compound	space group	system	method	remark	result
amorphous germanium-silicon-selenium (9 at.% Ge, 32 at.% Si and 59 at.% Se)	-	-	DFT (r2SCAN)	a learned potential made the glass	static dielectric constant 8.439
NbMoTe4	Pm, #6	-	r2SCAN+rVV10	-	energy cost of exfoliation per unit area (ΔE_exf) 25.3 meV/Å^2; energy per atom required to isolate a layer from the bulk 97 meV atom⁻¹; monolayer ionization potential 5.32 eV
Lu2Sc3S6	C2/m	-	DFT (r2SCAN)	-	Lu-site Vzz 0.91 ×10²¹ V/m²; Lu-site field-gradient asymmetry parameter 0.08; unsigned quadrupole coupling constant (QCC) of Lu 76.4 MHz; highest-frequency Lu NQR line 16.4 MHz
Cs2RhF5	P4/mmm, #123	-	hybrid DFT (HSE06)	-	calculated min. direct gap 2.668 eV; largest atomic spin magnetic moment 0.000 μB
AuGaO2	P6_3/mmc, #194	-	DFT (r2SCAN)	-	first moment of the normalized phonon density of states 322 1/cm; first-moment Debye temperature 617 K; maximum phonon gap 0 1/cm; vibrational zero-point energy 59.8 meV atom⁻¹; heat capacity per unit mass at constant volume and 298 K 0.265 kJ/(kg K)
Zr6IrN4	Cmcm, #63	-	hybrid DFT (HSE06)	-	calculated E_gap 0.00 eV
Mn5Fe5Si6	Amm2, #38	-	DFT (r2SCAN)	-	mean Bader atomic volume of manganese 10.4 Å³; mean Bader atomic volume of iron 11.9 Å³; mean Bader atomic volume of silicon 13.4 Å³
NaPtPb2	Cmcm, #63	-	DFT (r2SCAN)	-	mean Bader effective charge QB of Na 0.83 e; mean Bader effective charge QB of Pt -1.11 e; mean Bader effective charge QB of Pb 0.14 e
Ag2SiTe3	Cc, #9	(010) surface	r2SCAN+rVV10	-	surface energy per unit area 0.46 J m-2
YMoN3	P2_1/m, #11	-	DFT (r2SCAN)	-	square root of the a-axis mean-square displacement of Y at 298 K 0.071 angstrom; square root of the b-axis mean-square displacement of Y at 298 K 0.065 angstrom; root-mean-square displacement of yttrium along the c axis at 298 K 0.072 angstrom; square root of the a-axis mean-square displacement of Mo at 298 K 0.061 angstrom; square root of the b-axis mean-square displacement of Mo at 298 K 0.063 angstrom; root-mean-square displacement of molybdenum along the c axis at 298 K 0.061 angstrom
zirconium-cobalt glass (65 at.% Zr and 35 at.% Co)	-	-	DFT (r2SCAN)	a learned potential made the glass	mass per unit volume 7.201 g/cc; average coordination number 12.36; average nearest-neighbor bond length 2.981 angstrom; E_form -0.077 eV atom⁻¹
In2SnTe2	C2/m, #12	-	r2SCAN+rVV10	-	Sn-site Vzz -10.4 ×10²¹ V/m²
Ga2TaSbO8	Cmmm, #65	-	DFT (r2SCAN)	-	square root of the a-axis mean-square displacement of Sb at 298 K 0.048 angstrom; square root of the b-axis mean-square displacement of Sb at 298 K 0.070 angstrom; root-mean-square displacement of antimony along the c axis at 298 K 0.047 angstrom; square root of the a-axis mean-square displacement of O at 298 K 0.071 angstrom; square root of the b-axis mean-square displacement of O at 298 K 0.077 angstrom; root-mean-square displacement of oxygen along the c axis at 298 K 0.064 angstrom
Sm3VO7	P21/c	-	DFT (r2SCAN)	-	bulk modulus B 120 GPa
Cu3TaTeSe2S	Cm, #8	-	DFT (r2SCAN)	-	shear elastic modulus 25.4 GPa; modulus of elasticity 62.6 GPa; Poisson's ratio ν 0.23; crystal density 6.18 g/cc; bulk modulus 38.8 GPa; A^U 0.19
Cs2AgAu	Amm2	-	DFT (r2SCAN)	-	reflectance at a wavelength of 450 nm 33 %; reflectance at a wavelength of 550 nm 32 %; reflectance at a wavelength of 633 nm 31 %; reflectance at a wavelength of 650 nm 30 %